Computed values

- ZrTaGa₂ (Pnma): r²SCAN unscreened plasma energy of free electrons 3.35 eV, least unscreened plasma energy over polarisations 2.83 eV, lowest plasmon 17.18 eV, sunlight absorbed by an opaque piece 46 %, daylight through a 10 nm film 24 %, width of hyperbolic range 0.00 eV
- ScZrAl₂ (Cmmm): r²SCAN unscreened plasma energy of free electrons 3.90 eV, least unscreened plasma energy over polarisations 3.76 eV, lowest plasmon 15.27 eV, plasmonic quality −ε1/ε2 at 633 nm 0.07, sunlight absorbed by an opaque piece 44 %, daylight through a 10 nm film 27 %
- Ba₂RhTiO₆ (Fm3̄m): r²SCAN unscreened plasma energy of free electrons 1.94 eV, lowest plasmon 0.80 eV, width of clear window above plasmon 0.83 eV, sunlight absorbed by an opaque piece 76 %, daylight through a 10 nm film 72 %, mean interband ε2 from 800 to 2500 nm 0.25
- Y₃Rh₂Au (P4/mmm): r²SCAN unscreened plasma energy of free electrons 5.24 eV, least unscreened plasma energy over polarisations 5.18 eV, lowest plasmon 11.49 eV, plasmonic quality −ε1/ε2 at 633 nm 0.66, sunlight absorbed by an opaque piece 39 %, daylight through a 10 nm film 49 %